First-principles data

We ran r2SCAN + spin-orbit coupling on Au$_2$BaP$_4$ in #70 (remark: The undoped crystal's own electrons and holes change the coefficient by 10 μV/K or more up to 10¹⁸ per cm³ at 600 K and up to 10¹⁹ at 900 K, and the second set's often at heavier doping and lower temperature too. Those values hang on the gap, and on giving electrons and holes the same relaxation time. r2SCAN usually makes a gap too narrow. HSE06 gives these bands a gap of 0.74 eV) and found that its undoped Seebeck coefficient (a, 300 K) is 592 μV/K, its undoped Seebeck coefficient (a, 600 K) is 336 μV/K, its undoped Seebeck coefficient (a, 900 K) is 250 μV/K, its undoped Seebeck coefficient (b, 300 K) is 276 μV/K, its undoped Seebeck coefficient (b, 600 K) is 157 μV/K and its undoped Seebeck coefficient (b, 900 K) is 115 μV/K.
When PbSe in P63mc is calculated with r2SCAN + spin-orbit coupling (remark: The undoped crystal's own electrons and holes change the coefficient by 10 μV/K or more up to 10¹⁸ per cm³ at 300 K, up to 10¹⁹ at 600 K and up to 10²⁰ at 900 K, and the second set's often at heavier doping and lower temperature too. Those values, of which some even have their sign reversed, hang on the gap, and on giving electrons and holes the same relaxation time. r2SCAN usually makes a gap too narrow. HSE06 gives these bands a gap of 0.11 eV), the undoped Seebeck coefficient (300 K) is 19 μV/K, the undoped Seebeck coefficient (600 K) is -30 μV/K and the undoped Seebeck coefficient (900 K) is -39 μV/K.
We ran HSE06 + spin-orbit coupling on C12H2AgBr2N4 in P-1 and found that its undoped Seebeck coefficient (300 K) is -7 μV/K, its undoped Seebeck coefficient (600 K) is 42 μV/K and its undoped Seebeck coefficient (900 K) is 48 μV/K.
We ran r2SCAN + spin-orbit coupling on CsCuZrSe3 in Cmcm (remark: The undoped crystal's own electrons and holes change the coefficient by 10 μV/K or more up to 10¹⁹ per cm³ at 600 K and up to 10¹⁹ at 900 K, and the second set's often at heavier doping and lower temperature too. Those values hang on the gap, and on giving electrons and holes the same relaxation time. r2SCAN usually makes a gap too narrow. HSE06 gives these bands a gap of 0.95 eV) and found that its undoped Seebeck coefficient (300 K) is 149 μV/K and its undoped Seebeck coefficient (600 K) is 38 μV/K.
We ran r2SCAN + spin-orbit coupling on CuPdRbSe$_5$ in #11 (remark: The undoped crystal's own electrons and holes change the coefficient by 10 μV/K or more up to 10¹⁸ per cm³ at 900 K, and the second set's often at heavier doping and lower temperature too. Those values hang on the gap, and on giving electrons and holes the same relaxation time. r2SCAN usually makes a gap too narrow. HSE06 gives these bands a gap of 1.75 eV) and found that its undoped Seebeck coefficient (600 K) is -48 μV/K and its undoped Seebeck coefficient (900 K) is -94 μV/K.
We ran r2SCAN + spin-orbit coupling on AlIn$_2$N$_3$ in #36 and found that its undoped Seebeck coefficient (900 K) is -616 μV/K.
When Ba$_2$InSe$_5$Y in #36 is calculated with r2SCAN + spin-orbit coupling, the undoped Seebeck coefficient (a, 900 K) is -768 μV/K and the undoped Seebeck coefficient (c, 900 K) is -707 μV/K.
We ran HSE06 + spin-orbit coupling on Na$_6$P$_4$W in #186 and found that its undoped Seebeck coefficient (a, 900 K) is -138 μV/K and its undoped Seebeck coefficient (c, 900 K) is -22 μV/K.
We ran r2SCAN + spin-orbit coupling on AlGaTe$_3$ in #9 (remark: The undoped crystal's own electrons and holes change the coefficient by 10 μV/K or more up to 10¹⁸ per cm³ at 900 K, and the second set's often at heavier doping and lower temperature too. Those values hang on the gap, and on giving electrons and holes the same relaxation time. r2SCAN usually makes a gap too narrow. HSE06 gives these bands a gap of 1.23 eV) and found that its undoped Seebeck coefficient (600 K) is -291 μV/K and its undoped Seebeck coefficient (900 K) is -245 μV/K.
When Ca2HfZrN4 in P2/m is calculated with HSE06 + spin-orbit coupling, the undoped Seebeck coefficient (best conducting, 900 K) is -212 μV/K, the undoped Seebeck coefficient (second, 900 K) is -198 μV/K and the undoped Seebeck coefficient (third, 900 K) is -498 μV/K.
When defect chalcopyrite zinc gallium telluride in #82 is calculated with HSE06 + spin-orbit coupling, the undoped Seebeck coefficient (a, 900 K) is -163 μV/K and the undoped Seebeck coefficient (c, 900 K) is -107 μV/K.
We ran HSE06 + spin-orbit coupling on Ca3BiAs in Pmmn and found that its undoped Seebeck coefficient (600 K) is -200 μV/K and its undoped Seebeck coefficient (900 K) is -203 μV/K.
We ran HSE06 + spin-orbit coupling on S$_3$SnTi in #62 and found that its undoped Seebeck coefficient (600 K) is 180 μV/K and its undoped Seebeck coefficient (900 K) is 111 μV/K.
We ran r2SCAN + spin-orbit coupling on CaLaBiTe in R3m (remark: The undoped crystal's own electrons and holes change the coefficient by 10 μV/K or more up to 10¹⁹ per cm³ at 300 K, up to 10¹⁹ at 600 K and up to 10²⁰ at 900 K, and the second set's often at heavier doping and lower temperature too. Those values, of which some even have their sign reversed, hang on the gap, and on giving electrons and holes the same relaxation time. r2SCAN usually makes a gap too narrow. HSE06 gives these bands a gap of 0.14 eV) and found that its undoped Seebeck coefficient (300 K) is -123 μV/K, its undoped Seebeck coefficient (600 K) is -106 μV/K and its undoped Seebeck coefficient (900 K) is -99 μV/K.
We ran HSE06 + spin-orbit coupling on GeSn$_3$Te$_4$ in #160 and found that its undoped Seebeck coefficient (300 K) is 70 μV/K, its undoped Seebeck coefficient (600 K) is 90 μV/K and its undoped Seebeck coefficient (900 K) is 101 μV/K.
When Cl$_2$Hg$_3$O$_2$ in #14 is calculated with r2SCAN + spin-orbit coupling (remark: The undoped crystal's own electrons and holes change the coefficient by 10 μV/K or more up to 10¹⁹ per cm³ at 600 K and up to 10²⁰ at 900 K, and the second set's often at heavier doping and lower temperature too. Those values, of which some even have their sign reversed, hang on the gap, and on giving electrons and holes the same relaxation time. r2SCAN usually makes a gap too narrow. HSE06 gives these bands a gap of 1.29 eV), the undoped Seebeck coefficient (third, 300 K) is -559 μV/K, the undoped Seebeck coefficient (third, 600 K) is -295 μV/K and the undoped Seebeck coefficient (third, 900 K) is -218 μV/K.